{"formula": "C₆H₅O₃N", "sg": "P2₁/m, No. 11", "xc": "r²SCAN+rVV10", "principal EFG component Vzz at the N site [×10²¹ V/m²]": 4.37, "N quadrupolar asymmetry parameter ηQ": 0.28, "modulus of the nitrogen nuclear quadrupole coupling e²Qq/h [MHz]": 2.16, "highest N NQR frequency [MHz]": 1.77}
{"formula": "hexagonal barium monoaluminate", "sg": "P6₃, No. 173", "case": "Mg at the Al position (MgAl), 2b site (1/3, 2/3, 0.8)", "xc": "r²SCAN with HSE06 band edges", "ZPL energy for electron capture by the 0 charge state [eV]": 4.21, "Franck–Condon relaxation energy on electron trapping by the 0 charge state [eV]": 1.37, "⟨ħω⟩ (e⁻ capture, initial q = 0) [meV]": 58, "Huang–Rhys factor S (lower bound, electron capture, q = 0)": 23.7, "classical nonradiative multiphonon (NMP) barrier for electron capture in charge state 0 [eV]": 1.48, "emission peak energy for radiative electron capture in charge state 0 [eV]": 2.84}
{"formula": "Ga₂NiTi₃", "sg": "P4/mmm, No. 123", "xc": "r²SCAN", "Fermi-level DOS projected onto Ti 3d orbitals (per eV per Ti atom)": 1.01, "Fermi-level DOS projected onto Ni 3d orbitals (per eV per Ni atom)": 0.37, "Fermi-level DOS projected onto Ga 4s orbitals (per eV per Ga atom)": 0.016, "Fermi-level DOS projected onto Ga 4p orbitals (per eV per Ga atom)": 0.14}
{"formula": "BeCaTeO₅", "sg": "C2/c, No. 15", "xc": "r²SCAN", "nearest-neighbour bond length d(Be–O) [Å]": 1.66, "nearest-neighbour bond length d(Te–O) [Å]": 1.91, "nearest-neighbour bond length d(Ca–O) [Å]": 2.26}
{"formula": "ZrCo6Ga6", "sg": "Immm", "xc": "r²SCAN", "g(EF) [per eV per atom]": 0.25}
{"formula": "PuLaH₂I₄", "sg": "P6̄m2, No. 187", "xc": "r²SCAN+rVV10", "electron eff. mass (ab plane) [m₀]": 6.7}
{"formula": "InCo₅Ti₄", "sg": "P4/mmm, No. 123", "xc": "r²SCAN", "real dielectric function ε1(633 nm)": 13, "imaginary permittivity ε″ at 633 nm": 22}
{"formula": "Ag₂SrGeS₃Se", "sg": "P2₁, No. 4", "xc": "r²SCAN", "atomic volume [Å³ per atom]": 23.4}
{"formula": "Ba2Nb6O15(TeO3)2", "sg": "C2/m", "xc": "r²SCAN", "electron effective mass m* [m₀]": 1.20}
{"formula": "GaCuF₄", "sg": "P2₁/c, No. 14", "xc": "the Bethe-Salpeter equation (on r²SCAN's bands)", "lowest singlet exciton binding energy from the Bethe–Salpeter equation [eV]": 1.266, "E(first bright exciton) − E(S1) [meV]": 1076, "offset above S1 of the lowest singlet exciton that is not optically dark [meV]": 810, "total oscillator strength density of the lowest-lying bright exciton [per nm³]": 0.38, "oscillator strength f of the lowest-energy bright exciton, maximized over light polarization [per nm³]": 1.1, "ΔEST [meV]": 736.0}
{"formula": "ZnSr₂Se₂F₂", "sg": "P4̄m2, No. 115", "case": "in the Sr₂ZnTe₂F₂ lattice", "xc": "r²SCAN", "wavenumber of the lowest-lying optical phonon at the Brillouin zone centre (negative if imaginary) [cm-1]": 45.63}
{"formula": "Cu₂Pd₅Mn", "sg": "I4/mmm, No. 139", "xc": "r²SCAN", "g(EF) [per eV per atom]": 0.59}
{"formula": "C₂₀H₁₈Cl₄N₈Pd₂", "sg": "P1̄, No. 2", "xc": "r²SCAN+SOC", "valence-band spin splitting [meV]": 0.00, "valence-band spin-splitting constant [eV Å]": 0.00, "SOC-induced conduction-band spin splitting [meV]": 0.00, "spin-splitting parameter α of the conduction band [eV Å]": 0.00}
{"formula": "Pb in place of Si at the interface of GaP on Si(001)", "case": "0.84×10¹⁴ per cm²", "xc": "r²SCAN", "interface segregation energy E_seg with respect to bulk Si [eV]": -0.08, "change in ΔEv and ΔEc (GaP − Si) [eV]": 0.06}
{"formula": "MgCd₄SeTe₄", "sg": "P1, No. 1", "xc": "GGA-PBEsol", "atomic volume [Å³ per atom]": 32.8}
{"formula": "crystalline V₃ZrN₄/ZrO₂ interface, with 7 O/nm² at the interface", "xc": "r²SCAN with HSE06 band edges", "remark": "a learned potential made the glass; doubtful", "EF − Ev at the interface [eV]": 2.815}